DFT results

Compound  Space group  Functional  Result
Sr2RhIr  #8  r²SCAN+rVV10  energy above hull 59 meV/atom; cohesive energy 4.53 eV/atom; states at Fermi level 0.78 per eV per atom; unenhanced Sommerfeld coefficient 7.32 mJ/(mol K²); density 5.98 g/cm³; formation energy with spin-orbit coupling -0.199 eV/atom
La8P3Te4S  #166  r²SCAN+rVV10  energy above hull 0.0 meV/atom; cohesive energy 5.58 eV/atom; states at Fermi level 0.39 per eV per atom; unenhanced Sommerfeld coefficient 14.9 mJ/(mol K²); density 6.00 g/cm³; formation energy with spin-orbit coupling -1.976 eV/atom
HfVMo  Imma  DFT (r2SCAN)  energy above hull 0.0 meV/atom; cohesive energy 5.70 eV/atom; states at Fermi level 1.11 per eV per atom; unenhanced Sommerfeld coefficient 7.86 mJ/(mol K²); density 10.62 g/cm³; formation energy with spin-orbit coupling -0.146 eV/atom
K3La2PaS6  #12  r²SCAN+rVV10  energy above hull 40 meV/atom; cohesive energy 5.08 eV/atom; states at Fermi level 0.49 per eV per atom; unenhanced Sommerfeld coefficient 13.9 mJ/(mol K²); density 4.09 g/cm³; formation energy with spin-orbit coupling -2.029 eV/atom
Am6MoO12  #148  DFT (r2SCAN)  energy above hull 0.0 meV/atom; cohesive energy 5.89 eV/atom; states at Fermi level 0.08 per eV per atom; unenhanced Sommerfeld coefficient 3.4 mJ/(mol K²); density 10.47 g/cm³; formation energy with spin-orbit coupling -3.128 eV/atom
Ba2SrZn2  #127  DFT (r2SCAN)  energy above hull 68 meV/atom; cohesive energy 1.86 eV/atom; states at Fermi level 0.69 per eV per atom; unenhanced Sommerfeld coefficient 8.10 mJ/(mol K²); density 4.22 g/cm³
HfTi2Ni2Pd2As4  #6  DFT (r2SCAN)  energy above hull 42 meV/atom; cohesive energy 4.82 eV/atom; states at Fermi level 0.16 per eV per atom; unenhanced Sommerfeld coefficient 4.1 mJ/(mol K²); density 8.53 g/cm³; formation energy with spin-orbit coupling -0.749 eV/atom
SrBiPtO6  P312  DFT (r2SCAN)  energy above hull 53 meV/atom; cohesive energy 4.30 eV/atom; states at Fermi level 0.43 per eV per atom; unenhanced Sommerfeld coefficient 9.18 mJ/(mol K²); density 7.20 g/cm³; formation energy with spin-orbit coupling -1.290 eV/atom
BaLaSn  #139  DFT (r2SCAN)  energy above hull 30 meV/atom; cohesive energy 3.80 eV/atom; states at Fermi level 0.50 per eV per atom; unenhanced Sommerfeld coefficient 3.51 mJ/(mol K²); density 5.41 g/cm³; formation energy with spin-orbit coupling -0.727 eV/atom
Zr2Ta4C3P3  #15  DFT (r2SCAN)  energy above hull 34 meV/atom; cohesive energy 7.35 eV/atom; states at Fermi level 0.23 per eV per atom; unenhanced Sommerfeld coefficient 6.5 mJ/(mol K²); density 10.14 g/cm³; formation energy with spin-orbit coupling -0.996 eV/atom
ZrNi9In2  R-3m  DFT (r2SCAN)  energy above hull 49 meV/atom; cohesive energy 4.54 eV/atom; states at Fermi level 0.81 per eV per atom; unenhanced Sommerfeld coefficient 22.9 mJ/(mol K²); density 9.07 g/cm³
Sr2Rh  #62  DFT (r2SCAN)  energy above hull 64 meV/atom; cohesive energy 3.15 eV/atom; states at Fermi level 0.59 per eV per atom; unenhanced Sommerfeld coefficient 4.20 mJ/(mol K²); density 5.12 g/cm³
CuIn2Ga8  #123  DFT (r2SCAN)  energy above hull 90 meV/atom; cohesive energy 2.79 eV/atom; states at Fermi level 0.36 per eV per atom; unenhanced Sommerfeld coefficient 9.2 mJ/(mol K²); density 6.62 g/cm³
MnFe2Co3Sn6  #10  DFT (r2SCAN)  energy above hull 159 meV/atom; cohesive energy 3.81 eV/atom; states at Fermi level 0.40 per eV per atom; unenhanced Sommerfeld coefficient 11.2 mJ/(mol K²); density 8.09 g/cm³; formation energy with spin-orbit coupling 0.045 eV/atom
Ag8AuF6  #147  DFT (r2SCAN)  energy above hull 107 meV/atom; cohesive energy 2.97 eV/atom; states at Fermi level 0.11 per eV per atom; unenhanced Sommerfeld coefficient 3.9 mJ/(mol K²); density 8.38 g/cm³; formation energy with spin-orbit coupling -0.852 eV/atom
Mg3Pd3Au2  #47  DFT (r2SCAN)  energy above hull 11 meV/atom; cohesive energy 3.65 eV/atom; states at Fermi level 0.22 per eV per atom; unenhanced Sommerfeld coefficient 4.08 mJ/(mol K²); density 10.11 g/cm³; formation energy with spin-orbit coupling -0.622 eV/atom
LaRhPdSbAs  #129  DFT (r2SCAN)  energy above hull 60 meV/atom; cohesive energy 4.77 eV/atom; states at Fermi level 0.39 per eV per atom; unenhanced Sommerfeld coefficient 4.55 mJ/(mol K²); density 8.74 g/cm³; formation energy with spin-orbit coupling -0.984 eV/atom
TaNi7Pt4  #2  DFT (r2SCAN)  energy above hull 76 meV/atom; cohesive energy 5.49 eV/atom; states at Fermi level 0.84 per eV per atom; unenhanced Sommerfeld coefficient 23.9 mJ/(mol K²); density 14.81 g/cm³; formation energy with spin-orbit coupling -0.213 eV/atom
YFeNiP2  #119  DFT (r2SCAN)  energy above hull 41 meV/atom; cohesive energy 5.03 eV/atom; states at Fermi level 0.34 per eV per atom; unenhanced Sommerfeld coefficient 3.95 mJ/(mol K²); density 6.26 g/cm³
FeRhS4  P21/c  DFT (r2SCAN)  energy above hull 64 meV/atom; cohesive energy 4.13 eV/atom; states at Fermi level 0.46 per eV per atom; unenhanced Sommerfeld coefficient 6.54 mJ/(mol K²); density 5.54 g/cm³
YGeS  I4/mmm  DFT (r2SCAN)  energy above hull 74 meV/atom; cohesive energy 5.16 eV/atom; states at Fermi level 0.31 per eV per atom; unenhanced Sommerfeld coefficient 2.16 mJ/(mol K²); density 5.11 g/cm³
ScRuIrAl  F-43m  DFT (r2SCAN)  energy above hull 51 meV/atom; cohesive energy 6.14 eV/atom; states at Fermi level 0.63 per eV per atom; unenhanced Sommerfeld coefficient 5.92 mJ/(mol K²); density 10.21 g/cm³; formation energy with spin-orbit coupling -0.870 eV/atom
ScMo  #129  DFT (r2SCAN)  energy above hull 19 meV/atom; cohesive energy 4.81 eV/atom; states at Fermi level 0.68 per eV per atom; unenhanced Sommerfeld coefficient 3.22 mJ/(mol K²); density 5.99 g/cm³
Ba2AgSb3  #69  r²SCAN+rVV10  energy above hull 94 meV/atom; cohesive energy 3.49 eV/atom; states at Fermi level 0.30 per eV per atom; unenhanced Sommerfeld coefficient 4.20 mJ/(mol K²); density 6.07 g/cm³; formation energy with spin-orbit coupling -0.822 eV/atom
La2TiZnSb2O2  P-4m2  DFT (r2SCAN)  energy above hull 95 meV/atom; cohesive energy 5.07 eV/atom; states at Fermi level 0.42 per eV per atom; unenhanced Sommerfeld coefficient 7.84 mJ/(mol K²); density 6.37 g/cm³; formation energy with spin-orbit coupling -1.971 eV/atom
Na4Sc3US8  #166  DFT (r2SCAN)  energy above hull 19 meV/atom; cohesive energy 4.78 eV/atom; states at Fermi level 0.09 per eV per atom; unenhanced Sommerfeld coefficient 3.4 mJ/(mol K²); density 3.56 g/cm³; formation energy with spin-orbit coupling -1.931 eV/atom
Nb2CTeS  #156  r²SCAN+rVV10  energy above hull 5 meV/atom; cohesive energy 6.21 eV/atom; states at Fermi level 0.22 per eV per atom; unenhanced Sommerfeld coefficient 2.55 mJ/(mol K²); density 6.70 g/cm³; formation energy with spin-orbit coupling -0.845 eV/atom
ordered PdIn0.25Ga0.75  #146  DFT (r2SCAN)  energy above hull 24 meV/atom; cohesive energy 4.03 eV/atom; states at Fermi level 0.28 per eV per atom; unenhanced Sommerfeld coefficient 1.30 mJ/(mol K²); density 9.98 g/cm³
L12 Pt3Pb  #221  DFT (r2SCAN)  energy above hull 36 meV/atom; cohesive energy 5.08 eV/atom; states at Fermi level 0.29 per eV per atom; unenhanced Sommerfeld coefficient 2.76 mJ/(mol K²); density 19.19 g/cm³; formation energy with spin-orbit coupling -0.045 eV/atom
Hf5ZnBi3  P63/mcm  DFT (r2SCAN)  energy above hull 13 meV/atom; cohesive energy 4.70 eV/atom; states at Fermi level 0.39 per eV per atom; unenhanced Sommerfeld coefficient 8.19 mJ/(mol K²); density 13.61 g/cm³; formation energy with spin-orbit coupling -0.207 eV/atom
ordered CaTa0.5Nb0.5N2  #10  DFT (r2SCAN)  energy above hull 36 meV/atom; cohesive energy 6.12 eV/atom; states at Fermi level 0.35 per eV per atom; unenhanced Sommerfeld coefficient 3.28 mJ/(mol K²); density 7.06 g/cm³; formation energy with spin-orbit coupling -1.406 eV/atom
Mg5Pt3  I4/mcm  DFT (r2SCAN)  energy above hull 47 meV/atom; cohesive energy 3.94 eV/atom; states at Fermi level 0.33 per eV per atom; unenhanced Sommerfeld coefficient 6.16 mJ/(mol K²); density 8.44 g/cm³; formation energy with spin-orbit coupling -0.709 eV/atom